Computed values

Q: What does r2SCAN + spin-orbit coupling give for electrons in Ca2HfTiO6 in P21/c?
A: The S (900 K, doping 1e+18 cm⁻³) is -800 μV/K, the S (900 K, doping 1e+19 cm⁻³) is -602 μV/K, the S (900 K, doping 1e+20 cm⁻³) is -404 μV/K and the S (900 K, doping 1e+21 cm⁻³) is -210 μV/K.

Q: What does r2SCAN + spin-orbit coupling give for holes in tetragonal Al14Ca12O33 in I-4, tetragonal (remark: The holes are so heavy that they may hop rather than move in bands, which the calculation assumes)?
A: The S (900 K, doping 1e+18 cm⁻³) is 730 μV/K, the S (900 K, doping 1e+19 cm⁻³) is 531 μV/K and the S (900 K, doping 1e+20 cm⁻³) is 331 μV/K.

Task: estimate the HSE06 + spin-orbit coupling result for electrons in In2Te3 in Imm2.
Answer: S (900 K, doping 1e+18 cm⁻³) -492 μV/K, S (900 K, doping 1e+19 cm⁻³) -328 μV/K, S (900 K, doping 1e+20 cm⁻³) -213 μV/K and S (900 K, doping 1e+21 cm⁻³) -103 μV/K

Task: estimate the r2SCAN + spin-orbit coupling result for conduction-band electrons in hexagonal AsCa in P-62m, hexagonal (remark: The undoped crystal's own electrons and holes change the coefficient by 10 μV/K or more up to 10¹⁹ per cm³ at 300 K, up to 10²⁰ at 600 K and up to 10²⁰ at 900 K, and the second set's often at heavier doping and lower temperature too. Those values hang on the gap, and on giving electrons and holes the same relaxation time. r2SCAN can close a real gap. HSE06 gives these bands a gap of 0.27 eV).
Answer: S (900 K, doping 1e+18 cm⁻³) -143 μV/K, S (900 K, doping 1e+19 cm⁻³) -151 μV/K, S (900 K, doping 1e+20 cm⁻³) -186 μV/K and S (900 K, doping 1e+21 cm⁻³) -101 μV/K

Task: estimate the HSE06 + spin-orbit coupling result for holes in rhombohedral GeSb2Se4 in R-3m, rhombohedral.
Answer: S (900 K, doping 1e+18 cm⁻³) 79 μV/K, S (900 K, doping 1e+19 cm⁻³) 313 μV/K, S (900 K, doping 1e+20 cm⁻³) 234 μV/K and S (900 K, doping 1e+21 cm⁻³) 103 μV/K

Q: What does HSE06 + spin-orbit coupling give for electrons in K2Li(NH2)3 in P42/m?
A: The S (900 K, doping 1e+18 cm⁻³) is -555 μV/K, the S (900 K, doping 1e+19 cm⁻³) is -358 μV/K and the S (900 K, doping 1e+20 cm⁻³) is -174 μV/K.

Task: estimate the r2SCAN + spin-orbit coupling result for conduction-band electrons in monoclinic Ba4Bi3O12Sb in C2/m, monoclinic (remark: The undoped crystal's own electrons and holes change the coefficient by 10 μV/K or more up to 10¹⁸ per cm³ at 900 K, and the second set's often at heavier doping and lower temperature too. Those values hang on the gap, and on giving electrons and holes the same relaxation time. r2SCAN usually makes a gap too narrow. HSE06 gives these bands a gap of 1.33 eV).
Answer: S (900 K, doping 1e+18 cm⁻³) -322 μV/K, S (900 K, doping 1e+19 cm⁻³) -433 μV/K, S (900 K, doping 1e+20 cm⁻³) -252 μV/K and S (900 K, doping 1e+21 cm⁻³) -86 μV/K

Q: What does r2SCAN + spin-orbit coupling give for electrons in Zn2(HPO3)2·5H2O in P-1?
A: The S (900 K, doping 1e+18 cm⁻³) is -648 μV/K, the S (900 K, doping 1e+19 cm⁻³) is -450 μV/K, the S (900 K, doping 1e+20 cm⁻³) is -256 μV/K and the S (900 K, doping 1e+21 cm⁻³) is -72 μV/K.

Q: What does HSE06 + spin-orbit coupling give for holes in BaCa4Se5 in C2/m?
A: The S (900 K, doping 1e+18 cm⁻³) is 638 μV/K, the S (900 K, doping 1e+19 cm⁻³) is 440 μV/K, the S (900 K, doping 1e+20 cm⁻³) is 248 μV/K and the S (900 K, doping 1e+21 cm⁻³) is 93 μV/K.

Task: estimate the HSE06 + spin-orbit coupling result for electrons in Mg5CdS6 in C2/m.
Answer: S (900 K, doping 1e+18 cm⁻³) -596 μV/K, S (900 K, doping 1e+19 cm⁻³) -399 μV/K, S (900 K, doping 1e+20 cm⁻³) -209 μV/K and S (900 K, doping 1e+21 cm⁻³) -63 μV/K

Task: estimate the r2SCAN + spin-orbit coupling result for holes in orthorhombic BiNO4 in Aem2, orthorhombic (remark: The holes are so heavy that they may hop rather than move in bands, which the calculation assumes).
Answer: S (900 K, doping 1e+18 cm⁻³) 861 μV/K, S (900 K, doping 1e+19 cm⁻³) 663 μV/K, S (900 K, doping 1e+20 cm⁻³) 464 μV/K and S (900 K, doping 1e+21 cm⁻³) 264 μV/K

Q: What does HSE06 + spin-orbit coupling give for conduction-band electrons in hexagonal CaO4S in P6422, hexagonal?
A: The S (900 K, doping 1e+18 cm⁻³) is -578 μV/K, the S (900 K, doping 1e+19 cm⁻³) is -380 μV/K, the S (900 K, doping 1e+20 cm⁻³) is -192 μV/K and the S (900 K, doping 1e+21 cm⁻³) is -63 μV/K.

Task: estimate the HSE06 + spin-orbit coupling result for conduction-band electrons in rhombohedral Mo2O11V2 in R-3m, rhombohedral.
Answer: S (900 K, doping 1e+18 cm⁻³) -742 μV/K, S (900 K, doping 1e+19 cm⁻³) -544 μV/K, S (900 K, doping 1e+20 cm⁻³) -350 μV/K and S (900 K, doping 1e+21 cm⁻³) -181 μV/K

Task: estimate the r2SCAN + spin-orbit coupling result for holes in orthorhombic ClCs3O in Pnma, orthorhombic (remark: The holes are so heavy that they may hop rather than move in bands, which the calculation assumes).
Answer: S (900 K, doping 1e+18 cm⁻³) 876 μV/K, S (900 K, doping 1e+19 cm⁻³) 678 μV/K, S (900 K, doping 1e+20 cm⁻³) 479 μV/K and S (900 K, doping 1e+21 cm⁻³) 282 μV/K

Q: What does r2SCAN + spin-orbit coupling give for electrons in Nb2Ru3Sn2 in R3m (remark: The undoped crystal's own electrons and holes change the coefficient by 10 μV/K or more up to 10¹⁸ per cm³ at 300 K, up to 10¹⁹ at 600 K and up to 10²⁰ at 900 K, and the second set's often at heavier doping and lower temperature too. Those values hang on the gap, and on giving electrons and holes the same relaxation time. HSE06 gives these bands a gap of 0.69 eV)?
A: The S (900 K, doping 1e+18 cm⁻³) is -75 μV/K, the S (900 K, doping 1e+19 cm⁻³) is -108 μV/K, the S (900 K, doping 1e+20 cm⁻³) is -182 μV/K and the S (900 K, doping 1e+21 cm⁻³) is -71 μV/K.

Task: estimate the r2SCAN + spin-orbit coupling result for holes in monoclinic CdCu2GeSSe3 in Cm, monoclinic (remark: The undoped crystal's own electrons and holes change the coefficient by 10 μV/K or more up to 10¹⁹ per cm³ at 600 K and up to 10²⁰ at 900 K, and the second set's often at heavier doping and lower temperature too. Those values, of which some even have their sign reversed, hang on the gap, and on giving electrons and holes the same relaxation time. r2SCAN usually makes a gap too narrow. HSE06 gives these bands a gap of 0.97 eV).
Answer: S (900 K, doping 1e+18 cm⁻³) -103 μV/K, S (900 K, doping 1e+19 cm⁻³) 68 μV/K, S (900 K, doping 1e+20 cm⁻³) 326 μV/K and S (900 K, doping 1e+21 cm⁻³) 167 μV/K